Simulation summary

When double perovskite Ba2HoSbO6 is calculated with DFT-r2SCAN, the valence-band separation Ev1 − Ev2 is 0.00 eV. When Al4VO7 (Cmcm) is calculated with r2SCAN+U shifted to the HSE06 gap, the na(589 nm) is 1.70, the nb(589 nm) is 1.69 and the real part of the refractive index for E ∥ c at 589 nm is 1.70. We ran DFT-r2SCAN on strontium oxyorthosilicate (P4/ncc) and found that its direction-averaged coefficient of linear thermal expansion (CLTE) at 300 K is 9.8 ×10⁻⁶ K⁻¹, its mean coefficient of linear thermal expansion from 300 to 1000 K is 10.9 ×10⁻⁶ K⁻¹, its αL (full QHA, 300 K) is 10.2 ×10⁻⁶ K⁻¹, its Gruneisen constant at 300 K is 0.76, its thermal pressure coefficient at 300 K is 1.7 MPa/K and its zero-point lattice expansion ΔV/V is 0.67 % of volume. We ran DFT-HSE06 on Ir2NiCuAl2 (P4mm) (-3.6% uniaxial strain along [110]) and found that its DOS within ~0.4 eV of EF is 0.277 states/eV per atom. When MgMnAs2O7 (P21/c) is calculated with r2SCAN+U, the energy above hull (E_hull) is 0.0 meV per atom and the ρ is 4.21 g/cm3. When the (10-10) Sr6RhSb2 surface (P-62m) (7.5 Å thick film) is calculated with HSE03, the calculated band gap Eg is 0.00 eV. We ran DFT-r2SCAN on EuSi2O2N2 (P1) and found that its net spin moment is 1.00 μB/atom. We ran DFT-r2SCAN on YScP (I4/mmm) and found that its EFG tensor eigenvalue Vzz for Y is -3.73 ×10²¹ V/m², its asymmetry parameter of the electric field gradient at Y is 0.00, its EFG tensor eigenvalue Vzz for Sc is 1.88 ×10²¹ V/m², its asymmetry parameter of the electric field gradient at Sc is 0.77, its abs(CQ) for Sc is 10.0 MHz and its highest pure quadrupole resonance frequency of scandium is 2.01 MHz. When Sc3PS2 (P-3m1) is calculated with DFT-r2SCAN, the bulk modulus K is 103 GPa. We ran DFT-r2SCAN on TiPd5In2 (I4/mmm) and found that its shear modulus G is 59.1 GPa, its modulus of elasticity in tension is 158 GPa, its lateral contraction ratio ν is 0.33, its ρ is 10.5 g/cm3, its B is 158 GPa and its universal elastic anisotropy (AU) is 0.83. We ran DFT-r2SCAN on Y3Au4Zn2 (Amm2) and found that its mean imaginary dielectric constant ε₂ due to interband transitions at wavelengths of 800 to 2500 nm is 36. We ran DFT-r2SCAN on BaTa2Se6 (P-31m) and found that its E_f is -1.14 eV/atom. We ran r2SCAN+rVV10 on La6MnTe2 (P-62m) and found that its C11 is 69.4 GPa, its C12 is 33.9 GPa, its C13 is 29.6 GPa, its C33 is 52.7 GPa and its C44 is 30.2 GPa. We ran r2SCAN+D3(BJ)-ATM on the (001) V8AlGe2 surface (C2/m) (11.2 Å thick film) (remark: doubtful: it includes the strain energy of another functional's geometry) and found that its surface formation energy is 2.51 J/m². When Ti4VRh3 (I4/mmm) is calculated with DFT-r2SCAN, the 3d orbital population per Ti atom (occupied states) is 2.8, the band center ε_3d − EF of occupied Ti states is -2.24 eV, the 3d orbital population per V atom (occupied states) is 4.1, the band center ε_3d − EF of occupied V states is -0.99 eV, the 4d orbital population per Rh atom (occupied states) is 8.3 and the band center ε_4d − EF of occupied Rh states is -3.59 eV. We ran r2SCAN+U on MnWO4 (P2/c) and found that its orientation-averaged linear CTE (100 K) is 3.9 ×10⁻⁶ K⁻¹, its orientation-averaged linear CTE (200 K) is 6.5 ×10⁻⁶ K⁻¹, its orientation-averaged linear CTE (300 K) is 7.7 ×10⁻⁶ K⁻¹, its orientation-averaged linear CTE (400 K) is 8.3 ×10⁻⁶ K⁻¹, its orientation-averaged linear CTE (500 K) is 8.7 ×10⁻⁶ K⁻¹ and its orientation-averaged linear CTE (700 K) is 9.0 ×10⁻⁶ K⁻¹. In the lab, MnWO4 (P2/c) shows a linear thermal expansion coefficient of 7.7 10⁻⁶/K. We ran r2SCAN+U on Tl2CoF6 (C2/m) and found that its calculated band gap Eg is 0.00 eV. When RhAu2Bi8 (C2/m) is calculated with r2SCAN+rVV10, the 6p orbital population per Bi atom (occupied states) is 3.1 and the band center ε_6p − EF of occupied Bi states is -2.91 eV. We ran DFT-r2SCAN on Rb2Zn5P4 (Cmcm) and found that its hole eff. mass (a direction) is 0.36 mₑ, its mh* (∥ c) is 0.72 mₑ and its hole effective mass along the b axis is 0.97 mₑ. We ran DFT-r2SCAN on the (103) surface of LiCu2P2 (I4/mmm) and found that its surface formation energy is 0.78 J/m². We ran DFT-r2SCAN on Zr4Rh3Ir (I4/mmm) and found that its shortest Zr–Rh distance is 2.78 Å and its shortest Zr–Ir distance is 2.84 Å. We ran DFT-r2SCAN on La8Co3Zn2 (P2/m) and found that its D(EF) is 0.67 per eV per atom. We ran DFT-HSE06 on Sr2CaMg3 (P4/mmm) (remark: doubtful: it includes the strain energy of another functional's geometry) and found that its E_f is -0.05 eV/atom. We ran optB88-vdW on CdInI3 (Pmma) and found that its calculated min. direct gap is 1.94 eV.